Simulation summary

Cr (110) on top of anti-anatase-structured Mo2N (001) by r2SCAN+rVV10 (remark: this method failed its lab check) => reversible work per unit area to separate the interface into two free surfaces 3.73 J/m2, work of adhesion (capped at twice the metal surface energy) 3.73 J/m2, equilibrium wetting angle θ_eq 79 degrees
Al2Cu4HfCa (#187) by r²SCAN => unscreened Drude plasma energy 3.98 eV, smallest principal value of unscreened ħω_p 2.23 eV, lowest plasmon excitation energy 13.77 eV, solar absorptance α_s (opaque) 44 %, light transmittance τ_v of a 10 nm layer 28 %, hyperbolic bandwidth 0.11 eV